According to r²SCAN, a dilute solid solution of zirconium in WC-type molybdenum phosphide (remark: it replaces Mo) has a ΔH<sub>sol</sub> at saturation of 0.92 eV and a ΔV on adding the solute of 7.4 Å³ per solute atom.
According to r²SCAN, a dilute P solute in ZrMn6Ge6 [P6/mmm] (remark: it replaces Ge) has a ΔH<sub>sol</sub> at saturation of 0.60 eV and a ΔV on adding the solute of -3.6 Å³ per solute atom.
According to r2SCAN+rVV10, a dilute Sr solute in chalcopyrite CdSnAs2 [I-42d] (remark: it replaces Cd) has a ΔH<sub>sol</sub> at saturation of 1.49 eV and a ΔV on adding the solute of 22.2 Å³ per solute atom.
At the r²SCAN level, a dilute solid solution of indium in ThSi2-type yttrium disilicide (remark: it replaces Si) shows a ΔH<sub>sol</sub> at saturation of 0.63 eV, a ΔV on adding the solute of 12.0 Å³ per solute atom and a strongest impurity–vacancy binding energy (vacancy on a neighbouring site) of 0.52 eV.
According to r²SCAN, a dilute solid solution of gallium in C54-titanium disilicide (remark: it replaces Si) has a ΔH<sub>sol</sub> at saturation of 0.49 eV and a ΔV on adding the solute of 3.5 Å³ per solute atom.
At the r²SCAN level, a dilute Mo solute in AlB2-type MgB2 [P6/mmm] (remark: it replaces Mg) shows a ΔH<sub>sol</sub> at saturation of 0.13 eV, a ΔV on adding the solute of -4.0 Å³ per solute atom and an impurity moment μ<sub>imp</sub> of 0.7 μ_B.
According to r²SCAN, a dilute solid solution of manganese in tetragonal HfTiN<sub>2</sub> [P4/mmm] (remark: it replaces Ti) has a ΔH<sub>sol</sub> at saturation of 0.03 eV, a ΔV on adding the solute of 1.7 Å³ per solute atom and an impurity moment μ<sub>imp</sub> of 3.9 μ_B.
According to r²SCAN, a dilute solid solution of chromium in Cu2Sb-type manganese aluminum germanide [P4/nmm] (remark: it replaces Mn) has a ΔH<sub>sol</sub> at saturation of -0.02 eV, a ΔV on adding the solute of 0.6 Å³ per solute atom and an impurity moment μ<sub>imp</sub> of 1.8 μ_B.
According to r²SCAN, a dilute solid solution of copper in tetragonal Ta<sub>4</sub>N<sub>5</sub> [I4/m] (remark: it replaces Ta) has a ΔH<sub>sol</sub> at saturation of 1.61 eV and a ΔV on adding the solute of 0.2 Å³ per solute atom.
According to r²SCAN, a dilute solid solution of tantalum in cubic TiW<sub>7</sub> [Im-3m] (remark: it replaces Ti) has a ΔH<sub>sol</sub> at saturation of -0.07 eV and a ΔV on adding the solute of 2.3 Å³ per solute atom.
According to r²SCAN, a dilute solid solution of sulfur in hexagonal TiFe<sub>6</sub>Ge<sub>6</sub> [P6/mmm] (remark: it replaces Ge) has a ΔH<sub>sol</sub> at saturation of 1.80 eV and a ΔV on adding the solute of 2.7 Å³ per solute atom.
At the r²SCAN level, a dilute solid solution of tungsten in hexagonal Mn<sub>3</sub>Sn (remark: it replaces Mn) shows a ΔH<sub>sol</sub> at saturation of 0.85 eV, a ΔV on adding the solute of 0.2 Å³ per solute atom and an impurity moment μ<sub>imp</sub> of 0.5 μ_B.